Simulation summary

* Hf2ThN4 in No. 62: hybrid DFT (HSE06) theoretical least direct gap 1.08 eV, theoretical band gap with spin-orbit coupling 1.07 eV, density 11.64 g/cm³, energy above competing phases 28 meV/atom
* Ga2Hf2Sc in No. 127: DFT (r2SCAN) states at the Fermi level per eV per atom of its element (Sc 3d) 1.17, states at the Fermi level per eV per atom of its element (Hf 5d) 0.90, states at the Fermi level per eV per atom of its element (Ga 4s) 0.007, states at the Fermi level per eV per atom of its element (Ga 4p) 0.14